When Hf3NiPdAuAl3 [P-6] is calculated with r²SCAN (remark: metallic, and in good metals electrons carry most of the heat), the Pugh's ductility index (B/G) is 2.52, the longitudinal wave speed c_L is 4.72 km/s, the transverse acoustic velocity is 2.40 km/s, the average elastic wave velocity v_m is 2.69 km/s, the θ_D is 311 K and the minimum lattice thermal conductivity is 0.80 W/(m·K).
When BaIn₂Se₄ [I422] is calculated with r2SCAN+rVV10 shifted to the HSE06 gap, the direct absorption onset at α = 1 μm⁻¹ is 2.92 eV, the calculated E_onset − E_g is 0.05 eV, the direct absorption onset at α = 10 μm⁻¹ is 3.39 eV, the optical absorption coefficient for vertical transitions at a wavelength of 589 nm is 0.00 per μm and the theoretical maximum power conversion efficiency of a 0.5 μm thick solar cell from direct absorption is 5.5 %.
When BaMg₉In₃ [C2/m] is calculated with r²SCAN, the mean formation energy of a set of vacancies is 0.71 eV.
When NbCoPb [F4̄3m] is calculated with PET-OMat-S (machine-learned potential), the lowest Γ-point phonon frequency excluding acoustic modes (imaginary reported as negative) is 170.9 1/cm.
We ran r2SCAN+rVV10 with HSE06 band edges on P3₂21 SiO₂(011̄1) covered by Pn3̄m Ag₂O(110) and found that its E_v(Ag₂O) - E_v(SiO₂) is 2.80 eV and its E_c(Ag₂O) - E_c(SiO₂) is -4.03 eV.
As measured, NaHSe (II, R-3m) has a formation enthalpy of -27.8 kcal/mol. We ran HSE on NaHSe [P2₁/m] and found that its formation enthalpy is -0.66 eV atom⁻¹.
We ran r2SCAN+U on ZnIn2CrF6 [I4/mmm] and found that its m_h (∥ ab) is 6.0 m0 and its c-axis hole effective mass is 1.6 m0.
We ran r²SCAN on TaCrB [Pnma] and found that its stiffness coefficient c11 is 539 GPa, its stiffness coefficient c12 is 225 GPa, its stiffness coefficient c13 is 126 GPa, its stiffness coefficient c22 is 474 GPa, its stiffness coefficient c23 is 173 GPa and its stiffness coefficient c33 is 564 GPa.
When Hf₄NiAs(111) surface [I422] (spin-restricted) is calculated with r²SCAN, the E_surf is 2.03 J/m².
When BaCaMgSbAs [Cmc2₁] is calculated with r2SCAN+rVV10, the principal component of the electric field gradient at the antimony site is 6.90 ×10²¹ V/m², the quadrupole asymmetry parameter for antimony is 0.97, the abs(C_Q) for Sb is 90.6 MHz, the highest nuclear quadrupole resonance frequency of antimony is 24.1 MHz, the principal component of the electric field gradient at the arsenic site is 4.72 ×10²¹ V/m² and the quadrupole asymmetry parameter for arsenic is 0.31.
When Ta₅Mn₄P₄ [I4/m] is calculated with r²SCAN, the ρλ along the worst axis is 30.7 ×10⁻¹⁶ Ω m².
When TiTa₆V₁₂WS₃₈ [P1] is calculated with r²SCAN (remark: the magnetic order is undecided), the magnetization M is 0.00 μ_B/atom.